compound & space group & functional & result \\
\hline
RhCu5 & P4/mmm & DFT-PBEsol & volume of the unit cell 70.63 Å³; number of formula units Z 1 \\
pyrochlore Lu2Sn2O7 & - & MACE-MPA-0 (machine-learned potential) & unit cell volume 1103 Å³; number of formula units Z 8; volume per atom 12.54 Å³ \\
Sc6AlInN8 & P2/m & PET-OMat-S (machine-learned potential) & unit cell volume 181.6 Å³; number of formula units Z 1 \\
Ge3C & P-6m2 & DFT (LDA) & unit cell volume (8 atoms) 132.3 Å³ \\
BaTaO3 & Pm-3m & mBEEF & cell volume V 68.37 Å³; number of formula units Z 1 \\
ThPt3 & Pm-3m & SevenNet-0 (machine-learned potential) & unit-cell volume (4 atoms) 76.29 Å³ \\
BSb & F-43m & DFT-PBE & volume of the conventional unit cell 147.2 Å³; number of formula units Z 4; volume per atom 18.40 Å³ \\
KBiV2O7 & Pmc2_1 & PBE+U & cell volume (22 atoms) 298.3 Å³ \\
Sb & Im-3m & DFT-r2SCAN & volume of the unit cell 53.86 Å³; number of atoms in the cell 2 \\
Ti2CO & R3m & DFT-HSE06 & unit cell volume (hexagonal axes, 12 atoms) 118.7 Å³; volume per atom 9.894 Å³ \\
BiNbTe4 & Pmn2_1 & PBE+D3(BJ) & unit cell volume 360.5 Å³; number of atoms in the cell 12 \\
TiNbO4 & R-3m & DFT-PBEsol & unit cell volume (hexagonal axes) 173.9 Å³; number of formula units Z 3 \\
ordered Mg0.75Zn0.25Te & I-42m & DFT-r2SCAN & unit cell volume (16 atoms) 519.2 Å³ \\
Fr2LiEuAt6 & Fm-3m & r2SCAN+rVV10 & cell volume V (Z = 4) 1873 Å³ \\
RaCl2 & Fm-3m & DFT-PBE & conventional cell volume (Z = 4) 433.0 Å³ \\
BaSrGaVO6 & F-43m & PET-MAD-S 1.6 (machine-learned potential) & unit cell volume 474.6 Å³; number of formula units Z 4; volume per atom 11.87 Å³ \\